{"formula": "K4InBr5", "sg": "I4/m", "xc": "vdW-DF2", "remark": "doubtful: it includes the strain energy of another functional's geometry", "formation enthalpy [eV atom⁻¹]": -2.0}
{"formula": "HfTiNiSi2", "sg": "I-4m2", "xc": "GAM", "remark": "doubtful: it includes the strain energy of another functional's geometry", "formation enthalpy [eV atom⁻¹]": -0.6}